Calculated properties

We ran DFT-r2SCAN on NH4Sb4F13 in I-4, no. 82 and found that its E above hull is 0.0 meV/atom, its cohesive energy of the solid is 3.71 eV atom⁻¹, its crystal density is 4.23 g/cc and its heat of formation with spin-orbit effects included is -2.079 eV atom⁻¹.
When hole carriers in CaCuScSe3 in P21/m, no. 11 is calculated with r2SCAN + spin-orbit coupling (remark: The undoped crystal's own electrons and holes change the coefficient by 10 μV/K or more up to 10¹⁸ per cm³ at 600 K and up to 10¹⁹ at 900 K, and the second set's often at heavier doping and lower temperature too. Those values, of which some even have their sign reversed, hang on the gap, and on giving electrons and holes the same relaxation time. r2SCAN usually makes a gap too narrow. HSE06 gives these bands a gap of 1.21 eV), the maximum power factor divided by relaxation time at 300 K is 11 ×10¹⁰ W/(m K² s), the maximum power factor divided by relaxation time at 600 K is 18 ×10¹⁰ W/(m K² s) and the maximum power factor divided by relaxation time at 900 K is 22 ×10¹⁰ W/(m K² s).
When the Ir (001)/Sr-terminated SrHfO3 (010) interface is calculated with r2SCAN+rVV10 (remark: this method failed a lab check: a work of adhesion's change between two substrates), the work of separation W_sep is 1.37 J/m², the W_ad (capped at 2γ_metal) is 1.37 J/m² and the contact angle is 128 deg.
We ran DFT-PBEsol on a N-for-S substitution (next to 3 Ge) in SnGe6S3Te4 in Cm, no. 8 (1 in every 6 substituted) and found that its substitutional energy is 1.59 eV.
When Sr2ZnAs2 in P-6m2, no. 187 is calculated with r2SCAN+rVV10 (remark: metallic, and in good metals electrons carry most of the heat), the Pugh ratio (K/G) is 1.56, the longitudinal speed of sound is 4.10 km s⁻¹, the v_t is 2.41 km s⁻¹, the mean sound speed is 2.67 km s⁻¹, the Debye temp. is 264 K and the theoretical minimum κ_L is 0.55 W/m-K.
We ran DFT-HSE06 on KSrIrO3 in C2/m, no. 12 and found that its size of the largest magnetic moment inside any iridium atomic sphere is 0.91 μB and its size of the largest magnetic moment inside any oxygen atomic sphere is 0.23 μB.
We ran DFT-r2SCAN on SrNi2F6 in P-31m, no. 162 and found that its bulk elastic modulus is 79 GPa.
We ran rSCAN on InAl2CNO in R-3m, no. 166 and found that its theoretical band gap is 0.00 eV.
We ran r2SCAN+rVV10 on Na3Ac3US8 in R-3m, no. 166 and found that its magnitude of m_s(U) with SOC is 1.78 μB and its total spin magnetization with SOC is 1.89 μB per formula unit.
We ran r2SCAN+rVV10 on (O2)ZrF5 in Cmmm, no. 65 and found that its mean Bader charge on zirconium atoms is 2.89 e, its mean Bader charge on oxygen atoms is 0.29 e and its mean Bader charge on fluorine atoms is -0.69 e.
When a SnTaO2N(001) slab in P-1, no. 2 is calculated with r2SCAN+rVV10, the surface energy is 0.14 J/m².
We ran r2SCAN+rVV10 on Pd2In3 in P-3m1 and found that its bulk elastic modulus is 113 GPa.
We ran SCAN+rVV10 on a CaIr2Sn2(110) slab in P4/nmm, no. 129 (4.4 Å thick film) (remark: doubtful: it includes the strain energy of another functional's geometry) and found that its surface energy is 1.07 J/m².
When CaRh4Zn8 in I4/mmm, no. 139 is calculated with DFT-r2SCAN, the imaginary part of the interband dielectric function at 3 eV is 10 and the imaginary part of the interband dielectric function at 5 eV is 6.2.
When SrRhGeN in P4/nmm, no. 129 is calculated with DFT-r2SCAN, the electric field gradient V_zz at Sr is -0.86 ×10²¹ V/m², the EFG asymmetry parameter η at the Sr site is 0.00, the absolute value of eQV_zz/h at the strontium nucleus is 6.36 MHz, the position of the highest-frequency peak in the strontium NQR spectrum is 1.06 MHz, the electric field gradient V_zz at Rh is 8.50 ×10²¹ V/m² and the EFG asymmetry parameter η at the Rh site is 0.00.
We ran Hartree-Fock on AgCuCdSnSe4 in I-4, no. 82 and found that its theoretical band gap is 6.79 eV.